When orthorhombic AgAu5Cu (#44) is calculated with PET-OMat-S (machine-learned potential), the unit-cell volume (Z = 2) is 239.7 Å³ and the volume per atom is 17.12 Å³.
When orthorhombic HgCd3Se2Te2 (#38) is calculated with r2SCAN, the volume of the unit cell is 513.3 Å³, the number of formula units Z is 2 and the volume per atom is 32.08 Å³.
We ran rVV10 on Ti2Sn3S7Se3 (P3m1) and found that its conventional cell volume (Z = 1) is 346.1 Å³.
We ran PBE on trigonal PdPtPo2 (#164) and found that its conventional cell volume (Z = 1) is 96.28 Å³.
When PbTa2S7 (P21/m) is calculated with r2SCAN+rVV10, the unit-cell volume (Z = 2) is 432.2 Å³.
We ran vdW-DF2 on orthorhombic NaTi2O4 (#44) and found that its volume of the conventional unit cell is 178.5 Å³ and its number of atoms in the cell is 14.
When monoclinic Al5As3Se3 (#8) is calculated with r2SCAN, the cell volume V (Z = 2) is 524.9 Å³.
We ran PET-OMat-S (machine-learned potential) on Co3Al (P4/mmm) and found that its unit cell volume (Z = 1) is 45.44 Å³ and its volume per atom is 11.36 Å³.